DFT results

PtAg2Au2 (P-1, triclinic) by r2SCAN meta-GGA => energy above hull 35 meV/atom, cohesive energy 3.69 eV/atom, states at Fermi level 0.27 per eV per atom, unenhanced Sommerfeld coefficient 3.15 mJ/(mol K²), density 15.77 g/cm³, formation energy with spin-orbit coupling -0.029 eV/atom
HfCu4ZnAl2 (R-3m, rhombohedral) by r2SCAN meta-GGA => energy above hull 76 meV/atom, cohesive energy 4.05 eV/atom, states at Fermi level 0.38 per eV per atom, unenhanced Sommerfeld coefficient 7.04 mJ/(mol K²), density 8.26 g/cm³, formation energy with spin-orbit coupling -0.228 eV/atom